First-principles data

We ran r²SCAN+rVV10 on CsGaSb4 [Pnma] and found that its net magnetic moment is 0.00 μB/formula unit.

When Rb2 Se6 U2 Zr1 [C2/m] is calculated with r²SCAN+rVV10, the net magnetic moment is 6.00 μB/formula unit.

When Pd1 Se2 Te3 [P-3m1] is calculated with r²SCAN+rVV10, the total spin moment is 0.00 μB per formula unit.

We ran r2SCAN on C2 Mo1 Ti2 [C2/m] and found that its magnetic moment is 0.00 μB/formula unit.

We ran RPBE on Mn2 O4 Si1 [Pnma] (remark: in its own antiferromagnetic order) and found that its magnetic moment is 0.00 μB/formula unit.

We ran r2SCAN on Cs1 K3 N2 O5 [Immm] (remark: the magnetic order is undecided) and found that its magnetic moment is 0.15 μB per formula unit.

We ran r2SCAN on Zr2Ti3N6 [Cmmm] and found that its total spin moment is 0.00 μB/formula unit.

When Heusler Co2MnGa [Fm-3m] is calculated with r2SCAN, the magnetic moment is 4.42 μB per formula unit.

When Mn2 O6 Os1 Sc1 [R3] is calculated with r²SCAN+U, the magnetic moment is 0.00 μB per formula unit.

We ran r2SCAN on Au2 Ti1 [I4/mmm] and found that its total spin moment is 0.00 μB per formula unit.

We ran r2SCAN on Ir2 W1 [Cmcm] and found that its total spin moment is 0.00 μB per formula unit.

When Br4 F2 Rb2 V1 [I4/mmm] is calculated with HSE03 (remark: other calculations of this phase find no net moment), the total spin moment is 1.00 μB/formula unit.